Calculated properties

Calculations on the (100) surface of Na2UO4 in Pbam (8.5 Å film) with HISS+SOC yield a surface IP of 7.24 eV.

With MACE-MPA-0 (machine-learned potential), we obtain for silver gold indium antimonide (Ag₇AuIn₂Sb) in Cm, no. 8 a ΔH_f of -0.04 eV atom⁻¹.

Calculations on LaZnSn intermetallic in P6₃/mmc, no. 194 with DFT (r2SCAN) yield a T_c using a Morel–Anderson pseudopotential μ* of 0.10 of 0.00 K and a T_c using a Morel–Anderson pseudopotential μ* of 0.16 of 0.00 K.

Calculations on lanthanum yttrium silicide (La₂Y₃Si₄) in P2₁/c, no. 14 with DFT (r2SCAN) yield an average spin moment m_s per La site including the moments it induces of 0.26 μB.

With hybrid DFT (HSE06), we obtain for mercury zinc telluride (HgZnTe₂) in Pna2₁, no. 33 a theoretical minimum direct band gap of 1.09 eV, a theoretical E_g^SOC of 0.78 eV and a theoretical smallest direct gap including spin–orbit coupling (SOC) of 0.78 eV.

Calculations on Sb2Se2S in R3m with rev-vdW-DF2 yield a cell length a of 4.011 Å, a unit cell dimension c of 28.11 Å, a density of 5.515 g/cm3 and a mean nearest-neighbour distance of 2.803 Å.

With DFT (r2SCAN), we obtain for yttrium platinum zinc germanide (Y₃PtZn₃Ge₂) in P6̄2m, no. 189 an ε_2^inter(0.5 eV) of 15, an ε_2^inter(0.75 eV) of 31, an ε_2^inter(1 eV) of 26, an ε_2^inter(1.25 eV) of 22, an ε_2^inter(1.5 eV) of 17 and an ε_2^inter(2 eV) of 19.

With r²SCAN+rVV10, we obtain for Ba₃SrPt intermetallic in C2/m, no. 12 a magnetic moment of 0.08 Bohr magnetons per atom.